rhombohedral VBiKO4 (R-3, #148)
functional: DFT-r2SCAN
net magnetic moment: 0.01 μB per formula unit